{"compound": "potassium tetrabromoaluminate", "space_group": "#52", "system": "temperature: 300 K", "method": "r2SCAN+rVV10", "median free path ℓ of the phonons that carry heat [nm]": 4.9, "median group velocity of heat-carrying phonons [km/s]": 1.1, "median lifetime of heat-carrying phonons [ps]": 4.1}
{"compound": "holmium phosphate", "space_group": "#141", "system": "temperature: 300 K", "method": "r²SCAN", "median free path ℓ of the phonons that carry heat [nm]": 80, "median group velocity of heat-carrying phonons [km/s]": 3.5, "median lifetime of heat-carrying phonons [ps]": 23}
{"compound": "GaAl2Te3", "space_group": "#12", "system": "temperature: 600 K", "method": "r2SCAN+rVV10", "median free path ℓ of the phonons that carry heat [nm]": 27, "median group velocity of heat-carrying phonons [km/s]": 1.6, "median lifetime of heat-carrying phonons [ps]": 15}
{"compound": "B-niobium(V) oxide", "space_group": "#15", "system": "temperature: 300 K", "method": "r²SCAN", "median free path ℓ of the phonons that carry heat [nm]": 31, "median group velocity of heat-carrying phonons [km/s]": 3.2, "median lifetime of heat-carrying phonons [ps]": 8.7}
{"compound": "HfTaVO6", "space_group": "P42nm", "system": "at 600 K", "method": "r2SCAN+U", "median free path ℓ of the phonons that carry heat [nm]": 17, "median group velocity of heat-carrying phonons [km/s]": 3.0, "median lifetime of heat-carrying phonons [ps]": 4.5}
{"compound": "cubic BaSnO3", "space_group": "Pm-3m", "system": "at 300 K", "method": "r²SCAN", "median free path ℓ of the phonons that carry heat [nm]": 16, "median group velocity of heat-carrying phonons [km/s]": 3.3, "median lifetime of heat-carrying phonons [ps]": 6.8}
{"compound": "stannite CZTS", "system": "temperature: 300 K", "method": "r²SCAN", "median free path ℓ of the phonons that carry heat [nm]": 180, "median group velocity of heat-carrying phonons [km/s]": 2.5, "median lifetime of heat-carrying phonons [ps]": 70}
{"compound": "platinum diphosphide", "space_group": "#58", "system": "temperature: 600 K", "method": "r²SCAN", "median free path ℓ of the phonons that carry heat [nm]": 110, "median group velocity of heat-carrying phonons [km/s]": 3.1, "median lifetime of heat-carrying phonons [ps]": 32}
{"compound": "VPt", "space_group": "P4/mmm", "system": "at 600 K", "method": "r²SCAN", "median free path ℓ of the phonons that carry heat [nm]": 14, "median group velocity of heat-carrying phonons [km/s]": 2.6, "median lifetime of heat-carrying phonons [ps]": 5.3}
{"compound": "CaBiO2Cl", "space_group": "#11", "system": "temperature: 300 K", "method": "r²SCAN", "median free path ℓ of the phonons that carry heat [nm]": 17, "median group velocity of heat-carrying phonons [km/s]": 2.0, "median lifetime of heat-carrying phonons [ps]": 8.8}
{"compound": "Ba3Mn2V4O14F2", "space_group": "#12", "system": "temperature: 600 K", "method": "r2SCAN+U", "median free path ℓ of the phonons that carry heat [nm]": 5.7, "median group velocity of heat-carrying phonons [km/s]": 2.3, "median lifetime of heat-carrying phonons [ps]": 2.2}
{"compound": "germania", "space_group": "#122", "system": "temperature: 300 K", "method": "r²SCAN", "median free path ℓ of the phonons that carry heat [nm]": 23, "median group velocity of heat-carrying phonons [km/s]": 2.9, "median lifetime of heat-carrying phonons [ps]": 8.2}
{"compound": "HgCd5O6", "space_group": "C2/m", "system": "at 300 K", "method": "r²SCAN", "median free path ℓ of the phonons that carry heat [nm]": 26, "median group velocity of heat-carrying phonons [km/s]": 2.2, "median lifetime of heat-carrying phonons [ps]": 9.7}
{"compound": "orthorhombic barium indate", "system": "temperature: 300 K", "method": "r²SCAN", "median free path ℓ of the phonons that carry heat [nm]": 45, "median group velocity of heat-carrying phonons [km/s]": 2.4, "median lifetime of heat-carrying phonons [ps]": 16}
{"compound": "half-Heusler HoPdBi", "system": "temperature: 600 K", "method": "r²SCAN", "median free path ℓ of the phonons that carry heat [nm]": 17, "median group velocity of heat-carrying phonons [km/s]": 1.8, "median lifetime of heat-carrying phonons [ps]": 6.5}
{"compound": "Ba2Mg2As2O", "space_group": "#194", "system": "temperature: 300 K", "method": "r2SCAN+rVV10", "median free path ℓ of the phonons that carry heat [nm]": 29, "median group velocity of heat-carrying phonons [km/s]": 2.0, "median lifetime of heat-carrying phonons [ps]": 15}
{"compound": "BiB2O4(OH)", "space_group": "#144", "system": "temperature: 300 K", "method": "r²SCAN", "median free path ℓ of the phonons that carry heat [nm]": 2.2, "median group velocity of heat-carrying phonons [km/s]": 2.0, "median lifetime of heat-carrying phonons [ps]": 1.0}
{"compound": "pyrophanite (MnTiO3)", "space_group": "R-3", "system": "at 600 K", "method": "r2SCAN+U", "median free path ℓ of the phonons that carry heat [nm]": 19, "median group velocity of heat-carrying phonons [km/s]": 3.9, "median lifetime of heat-carrying phonons [ps]": 3.7}
{"compound": "Heusler Co2FeGe", "space_group": "#225", "system": "temperature: 600 K", "method": "r²SCAN", "median free path ℓ of the phonons that carry heat [nm]": 9.2, "median group velocity of heat-carrying phonons [km/s]": 2.5, "median lifetime of heat-carrying phonons [ps]": 3.7}
{"compound": "rock-salt hafnium nitride", "system": "temperature: 300 K", "method": "r²SCAN", "median free path ℓ of the phonons that carry heat [nm]": 390, "median group velocity of heat-carrying phonons [km/s]": 2.7, "median lifetime of heat-carrying phonons [ps]": 120}
{"compound": "Zn2GaSbO6", "space_group": "#146", "system": "temperature: 600 K", "method": "r²SCAN", "median free path ℓ of the phonons that carry heat [nm]": 24, "median group velocity of heat-carrying phonons [km/s]": 3.4, "median lifetime of heat-carrying phonons [ps]": 5.5}
{"compound": "Co5PtS8", "space_group": "#216", "system": "temperature: 300 K", "method": "r²SCAN", "median free path ℓ of the phonons that carry heat [nm]": 82, "median group velocity of heat-carrying phonons [km/s]": 2.6, "median lifetime of heat-carrying phonons [ps]": 25}
{"compound": "MnInMoF6", "space_group": "#163", "system": "temperature: 300 K", "method": "r2SCAN+U", "median free path ℓ of the phonons that carry heat [nm]": 1.8, "median group velocity of heat-carrying phonons [km/s]": 1.4, "median lifetime of heat-carrying phonons [ps]": 1.5}
{"compound": "InTeI", "space_group": "#14", "system": "temperature: 300 K", "method": "r2SCAN+rVV10", "median free path ℓ of the phonons that carry heat [nm]": 10, "median group velocity of heat-carrying phonons [km/s]": 1.1, "median lifetime of heat-carrying phonons [ps]": 9.6}
{"compound": "TmCuB5O10", "space_group": "#72", "system": "temperature: 600 K", "method": "r²SCAN", "median free path ℓ of the phonons that carry heat [nm]": 4.3, "median group velocity of heat-carrying phonons [km/s]": 3.1, "median lifetime of heat-carrying phonons [ps]": 1.8}
{"compound": "AgSc5Te8", "space_group": "#216", "system": "temperature: 300 K", "method": "r2SCAN+rVV10", "median free path ℓ of the phonons that carry heat [nm]": 69, "median group velocity of heat-carrying phonons [km/s]": 1.5, "median lifetime of heat-carrying phonons [ps]": 28}
{"compound": "γ-lithium beryllium silicate", "system": "temperature: 600 K", "method": "r²SCAN", "median free path ℓ of the phonons that carry heat [nm]": 29, "median group velocity of heat-carrying phonons [km/s]": 5.0, "median lifetime of heat-carrying phonons [ps]": 4.8}
{"compound": "SrEr2S4", "space_group": "#62", "system": "temperature: 600 K", "method": "r²SCAN", "median free path ℓ of the phonons that carry heat [nm]": 18, "median group velocity of heat-carrying phonons [km/s]": 2.2, "median lifetime of heat-carrying phonons [ps]": 6.0}
{"compound": "Ca3FeRhO6", "space_group": "#167", "system": "temperature: 300 K", "method": "r2SCAN+U", "median free path ℓ of the phonons that carry heat [nm]": 15, "median group velocity of heat-carrying phonons [km/s]": 3.6, "median lifetime of heat-carrying phonons [ps]": 3.5}
{"compound": "LiCa2SiN3", "space_group": "#14", "system": "temperature: 300 K", "method": "r²SCAN", "median free path ℓ of the phonons that carry heat [nm]": 27, "median group velocity of heat-carrying phonons [km/s]": 3.8, "median lifetime of heat-carrying phonons [ps]": 5.2}
{"compound": "La6Sb4O12Se3", "space_group": "#227", "system": "temperature: 300 K", "method": "r²SCAN", "median free path ℓ of the phonons that carry heat [nm]": 23, "median group velocity of heat-carrying phonons [km/s]": 2.1, "median lifetime of heat-carrying phonons [ps]": 11}
{"compound": "MnGaAlSe4", "space_group": "I-4", "system": "at 600 K", "method": "r2SCAN+rVV10", "median free path ℓ of the phonons that carry heat [nm]": 40, "median group velocity of heat-carrying phonons [km/s]": 2.2, "median lifetime of heat-carrying phonons [ps]": 17}